DFT results

crystal; theory; cell volume [Å³]; number of atoms in the cell
antiperovskite Mg3NSb; N12; 79.46; 5